Computed values

| Compound | Symmetry | Theory | Result |
|---|---|---|---|
| thallium palladium oxide Tl2PdO2 | Cmc2_1 | PBEsol | volume of the conventional unit cell (20 atoms) 376.9 Å³ |
| cobalt palladium silicide CoPd2Si6 | I4/mmm | PBE | volume of the conventional unit cell 270.0 Å³; number of formula units Z 2 |
| lanthanum lutetium bismuth oxide LaLu7Bi8O32 | I4 | B3LYP | volume of the conventional unit cell (96 atoms) 1272 Å³; volume per atom 13.25 Å³ |
| calcium iron oxide Ca4FeO5 | R-3m | r2SCAN+U+rVV10 | volume of the conventional unit cell (hexagonal axes, 60 atoms) 770.4 Å³ |
| Sb4GaVO10 | Cm | PET-OMat-S (machine-learned potential) | volume of the conventional unit cell 494.7 Å³; number of atoms in the cell 32; volume per atom 15.46 Å³ |
| intermetallic CoIn4 | Im-3m | r2SCAN | volume of the conventional unit cell 229.9 Å³; number of atoms in the cell 10; volume per atom 22.99 Å³ |
| TaRuCoAl | P4mm | r2SCAN | volume of the conventional unit cell 55.24 Å³; number of formula units Z 1; volume per atom 13.81 Å³ |
| Au3Ag3In2 | Pmmm | PBEsol | volume of the conventional unit cell (8 atoms) 142.6 Å³ |
| SrNiPt3S5O3 | Cm | PET-OMat-S (machine-learned potential) | volume of the conventional unit cell (Z = 2) 536.6 Å³; volume per atom 20.64 Å³ |
| Li2SrSiO4 | P3121 | r2SCAN | volume of the conventional unit cell (Z = 3) 270.7 Å³; volume per atom 11.28 Å³ |
| magnesium zinc beryllium telluride Mg2ZnBeTe4 | Pc | r2SCAN+rVV10 | volume of the conventional unit cell (16 atoms) 465.0 Å³ |
| ScAl2CNO | R-3m | HSE06 | volume of the conventional unit cell (hexagonal axes) 398.6 Å³; number of atoms in the cell 36 |
| GeIn2Te4 | I-4 | r2SCAN | volume of the conventional unit cell (Z = 2) 523.4 Å³ |
| Rb3K3OTe2 | Fmm2 | r2SCAN+D3(BJ)-ATM | volume of the conventional unit cell 1252 Å³; number of atoms in the cell 36; volume per atom 34.78 Å³ |
| gallium aluminum nitride Ga2AlN3 | P3m1 | SevenNet-0 (machine-learned potential) | volume of the conventional unit cell 68.16 Å³; number of formula units Z 1; volume per atom 11.36 Å³ |
| TiSiO4 | P321 | PET-MAD-S 1.6+D3(BJ) (machine-learned potential) | volume of the conventional unit cell (Z = 2) 216.4 Å³ |